Compound	Space group	System	Theory	Remark	Result
ordered ZnSe$_{0.25}$Te$_{0.75}$	R3m, #160	-	SCAN+rVV10	-	E$_{form}$ -0.51 eV/atom
KBi4F13	I-4	K on Bi's site	r2SCAN with HSE06 band edges	further charges may be stable	zero-phonon line for electron capture in charge state -1 5.17 eV; Franck-Condon shift d$_{FC}$ for capture of an electron by a center of charge -1 2.72 eV; ⟨ħω⟩ (e⁻ capture, initial q = -1) 44 meV; Huang–Rhys factor (lower bound) for electron capture in the -1 charge state 62.0; classical electron capture barrier for charge state -1 0.55 eV; E$_{em}$ (radiative e⁻ capture, initial charge -1) 2.45 eV
CaCuAl4Ge2	R-3m	-	r2SCAN	-	D(E) averaged from about 0.2 eV below to about 0.2 eV above E$_{F}$ 0.193 states/eV per atom
Sr$_{2}$As$_{2}$O$_{7}$	C2/m, #12	-	r2SCAN	-	shear modulus 27.3 GPa; Young's modulus 72.9 GPa; negative ratio of transverse to axial strain 0.34; calculated density 4.06 g/cm3; modulus of hydrostatic compression 72.6 GPa; universal anisotropy factor A$_{U}$ 3.6
Cr6CoRh5	Immm	-	r2SCAN	-	atomic volume 13.3 Å^3/atom
Sn2GeSiO8	Cmmm	-	LDA	-	hole effective mass m$_{h}$* harmonically averaged over directions 1.321 mₑ
Ta$_{4}$Ru$_{3}$Al	P4/mmm, #123	-	HISS	-	atomic volume 16.0 Å^3/atom
LiVO(PO4)	Pnma	-	r2SCAN+U	-	separation of the two highest valence bands in the VBM spin channel 0.00 eV
Pb$_{2}$O$_{3}$	Cmcm, #63	-	r2SCAN+SOC	The undoped crystal's own electrons and holes change the coefficient by 10 μV/K or more up to 10¹⁸ per cm³ at 900 K, and the second set's often at heavier doping and lower temperature too. Those values hang on the gap, and on giving electrons and holes the same relaxation time. r2SCAN usually makes a gap too narrow. HSE06 gives these bands a gap of 1.86 eV	intrinsic σ/τ along the a axis at 900 K 0.0042 ×10¹⁸ per Ω m s; b-axis electrical conductivity per relaxation time σ/τ of the undoped material at 900 K 0.0046 ×10¹⁸ per Ω m s
CsBe$_{2}$TiF$_{8}$	P$\bar{1}$, #2	-	HSE06	-	theoretical VBM–CBM gap 3.44 eV
KHfS2F	P21/m	Nb on Hf's site	r2SCAN with HSE06 band edges	-	transition level ε(-1/0) measured from the VBM 2.46 eV; transition level ε(-1/0) measured down from the CBM 0.29 eV
marcasite-type CoAs$_{2}$	-	conduction electrons	r2SCAN+SOC	The undoped crystal's own electrons and holes change the coefficient by 10 μV/K or more up to 10²¹ per cm³ at 300 K, up to 10²¹ at 600 K and up to 10²¹ at 900 K, and the second set's often at heavier doping and lower temperature too. Those values hang on the overlap, and on giving electrons and holes the same relaxation time. r2SCAN can close a real gap. HSE06 gives these bands no gap	maximum S²σ/τ at 300 K 1.2 ×10¹⁰ W/(m K² s); maximum S²σ/τ at 600 K 4.6 ×10¹⁰ W/(m K² s); maximum S²σ/τ at 900 K 10 ×10¹⁰ W/(m K² s)
SrLaGaO$_{4}$	I4mm, #107	O-site vacancy (VO), site 4b at 0 0.5 0.15	r2SCAN with HSE06 band edges	further charges may be stable	number of unpaired spins in charge state +2 0.00; number of unpaired spins in charge state +1 1; number of unpaired spins in charge state 0 0.00
SrPt$_{5}$Sb	P$\bar{1}$, #2	neutral Sb-site vacancy (VSb), 42-atom cell	r2SCAN	-	D(E) averaged from about 0.4 eV below to about 0.4 eV above E$_{F}$ 0.639 states/eV per atom
InGe	P$\bar{1}$, #2	-	r2SCAN	-	atomic volume 25.3 Å^3/atom
RuIrGaSi	F$\bar{4}$3m, #216	193Ir Mössbauer spectrum	r2SCAN	-	Ir Mössbauer isomer shift with respect to iridium metal -0.82 mm/s; ΔE$_{Q}$(Ir) 0.00 mm/s
Nb$_{3}$Cu	Cmmm, #65	-	PET-MAD-S 1.6 (machine-learned potential)	-	G$_{VRH}$ 43.85 GPa; isotropic Young's modulus in the Voigt–Reuss–Hill (VRH) scheme 119.6 GPa; Voigt-Reuss-Hill Poisson ratio ν$_{VRH}$ 0.363; longitudinal acoustic velocity (polycrystalline average) 4.882 km s⁻¹; polycrystalline transverse sound velocity 2.261 km s⁻¹; Debye temperature (elastic) 297.4 K
Y$_{4}$BiSe$_{3}$	Cmmm, #65	-	r2SCAN+rVV10	-	C$_{44}$ 24.4 GPa; C$_{55}$ 84.8 GPa; C$_{66}$ 24.8 GPa
Rb$_{2}$CdO$_{2}$	I4/mmm, #139	-	r2SCAN	-	E$_{form}$ -1.21 eV/atom
ordered SnS$_{1.5}$Se$_{0.5}$	Cm, #8	nanosheet, 1 layer	r2SCAN+D3(BJ)	-	⟨d$_{NN}$⟩ 2.592 Å; distance between the outermost atomic planes 3.075 Å; length of lattice vector a 3.700 Å; unit-cell edge length b 6.398 Å
Cs$_{2}$HgF$_{6}$	P6$_{3}$mc, #186	-	HSE06	-	theoretical direct band gap 2.65 eV; theoretical band-gap energy (incl. SOC) 2.56 eV
ScHf$_{5}$N$_{6}$	C2/m, #12	-	r2SCAN	-	Sc-3d N(E$_{F}$) per eV per Sc atom 0.36; Hf-5d N(E$_{F}$) per eV per Hf atom 0.46; N-2p N(E$_{F}$) per eV per N atom 0.092
NiPd$_{2}$F$_{6}$	P2$_{1}$/c, #14	-	r2SCAN+U	-	E$_{form}$ -1.70 eV/atom
abhurite (Sn$_{21}$O$_{6}$(OH)$_{14}$Cl$_{16}$)	-	-	HSE06	-	theoretical VBM–CBM gap 3.97 eV